Simulation summary

* SrHg2InBi (space group C2/m): r²SCAN unit cell volume (20 atoms) 589.7 Å³, volume per atom 29.48 Å³
* NbAg$_2$ (space group #191): BLYP unit cell volume 55.19 Å³, number of formula units Z 1